First-principles data

Cr3RhN (space group Pm-3m)
functional: PBE
mass per unit volume: 8.01 g/cm^3
energy relative to competing phases: 4 meV per atom
cohesive energy E_c: 4.94 eV atom⁻¹
D(E_F): 0.99 per eV per atom

LiBaNi4As3 (space group Cmcm), no spin
functional: r2SCAN
mass per unit volume: 6.99 g/cm^3
cohesive energy E_c: 4.03 eV atom⁻¹
D(E_F): 0.50 per eV per atom